Calculated properties

DFT (LDA) predicts that the (110) surface of Hg2SSe (I-42d) (12.7 Å film) (remark: doubtful: it includes the strain energy of another functional's geometry) has a specific surface energy of 0.33 J/m².
DFT (r2SCAN) gives a (001)-oriented surface of Ni6CuO12 (C2/m, no. 12) a specific surface energy of 0.05 J/m².
r²SCAN+rVV10 gives a (301)-oriented surface of GaKSe2 (I4/mcm, no. 140) a specific surface energy of 0.42 J/m².
r²SCAN+rVV10 predicts that a (100)-oriented surface of Tl2Ba5I2 (Cmce, no. 64) has a specific surface energy of 0.24 J/m².
DFT (r2SCAN) predicts that a (211)-oriented surface of TaZrC (F-43m, no. 216) has a specific surface energy of 2.44 J/m².
vdW-DF2 gives a (010)-oriented surface of PtSTe (P21/m, no. 11) (film 13.6 angstroms in thickness) (remark: doubtful: it includes the strain energy of another functional's geometry) a specific surface energy of 0.75 J/m².
DFT (r2SCAN) gives the (001) surface of SnRuS (P21/c) (ending in Sn over S) a specific surface energy of 0.98 J/m².
DFT (r2SCAN) gives a (01-12)-oriented surface of delafossite AgLuO2 a specific surface energy of 0.84 J/m².